compound	symmetry	method	interband part of Im ε(ω) at a photon energy of 3 eV	interband part of Im ε(ω) at a photon energy of 5 eV
CaLaPd4Al2	P-6m2	r²SCAN	9.6	4.6